DFT results

| compound | symmetry | system | method | remark | result | observed |
|---|---|---|---|---|---|---|
| LaRhN | P42/mmc, No. 131 | - | GGA-PBEsol | - | e-ph-limited resistivity at 300 K, minimised over current direction 9.21 μΩ·cm; ρ_max/ρ_min over crystal directions 40.05; resistivity of a square wire of width 8 nm at 300 K 11.7 μΩ·cm | - |
| NaCaBi | F-43m, No. 216 | - | HSE | - | volume 35.1 Å³/atom | - |
| HfTiSi4 | F222, No. 22 | - | r²SCAN | - | min. optical phonon freq. at Γ (imag. as negative) 161.4 1/cm | - |
| YThMo2N6 | Imm2, No. 44 | - | r²SCAN | - | net magnetization 0.00 Bohr magnetons per atom | - |
| MnC3S | C2/m | - | r²SCAN | - | volume 15.5 Å³/atom | - |
| YSiB | Imma, No. 74 | - | r²SCAN | - | crystallographic density Dx 4.71 g/cc; cohesive energy 5.58 eV/atom; DOS(EF) 0.164 per eV per atom | - |
| SrSiOTeSe | P212121 | - | HSE06+D3 | - | net magnetization 0.00 Bohr magnetons per atom | - |
| NaSbN2 | I-42d, No. 122 | - | r²SCAN | - | highest zone-centre vibrational wavenumber excluding the longitudinal-optical (LO) shift 783 1/cm; ν (strongest Raman line) 470 1/cm; Raman scattering efficiency of the strongest peak above 50 cm⁻¹ 1582.9 10⁻⁹ per cm and steradian; total Raman efficiency S_tot for shifts above 50 cm⁻¹ without LO lines 1947.8 10⁻⁹ per cm and steradian; integrated intensity of the dominant Raman line normalised to the sum over all lines above 50 cm⁻¹ (LO lines excluded) 81 % | - |
| beta-FeB | Pnma, No. 62 | under biaxial strain of +2% in the (001) plane | GGA-PBE | doubtful | strain-induced change in total energy 9.516 meV per atom | - |
| Ag3Mn2F7 | Amm2, No. 38 | - | r2SCAN+U | - | crystallographic density Dx 5.54 g/cc; formation energy ΔEcp relative to the most competing phases 61 meV per atom | - |
| Ca(ClO2)2 | Ccce | - | r2SCAN+rVV10 | - | crystallographic density Dx 2.96 g/cc; formation energy ΔEcp relative to the most competing phases 232 meV per atom; cohesive energy 3.33 eV/atom | Ca(ClO2)2 (phase not stated): density 2.71 g/cm³ (298 K) |
| ScInYN3 | P3m1, No. 156 | - | GGA-PBE | - | calculated energy gap 1.18 eV | - |